DFT results

Y2Pt3PdGa2 (P3m1) was studied in MACE-MPA-0 (machine-learned potential), where its volume of the conventional unit cell equals 153.3 Å³ and its number of atoms in the cell equals 8. Within MS0, BeCd2Te3 (P3m1) is found to have a volume of the conventional unit cell of 366.0 Å³ and a number of atoms in the cell of 12. Within TM, theta-tantalum(III) nitride (P6̄m2) is found to have a volume of the conventional unit cell of 21.55 Å³ and a number of atoms in the cell of 2. orthorhombic tungsten(VI) fluoride was studied in r²SCAN+rVV10, where its volume of the conventional unit cell (28 atoms) equals 378.0 Å³. Within r2SCAN, HfMoNb₂Ge₂ (I4mm) is found to have a volume of the conventional unit cell of 208.3 Å³, a number of atoms in the cell of 12 and a volume per atom of 17.36 Å³. ruthenia (P4₂/mnm) was studied in r2SCAN, where its volume of the conventional unit cell (6 atoms) equals 62.35 Å³. Within r2SCAN, Sr₈MgAu₂ (C2/m) is found to have a volume of the conventional unit cell of 909.3 Å³ and a number of formula units Z of 2. Within LDA, GaIn₃N₄ (P4̄3m) is found to have a volume of the conventional unit cell of 113.4 Å³, a number of formula units Z of 1 and a volume per atom of 14.17 Å³.